SCAN run on LuMnO3 in P63cm finished: elastic modulus C33 = 378 GPa, elastic modulus C44 = 107 GPa, elastic modulus C66 = 61.3 GPa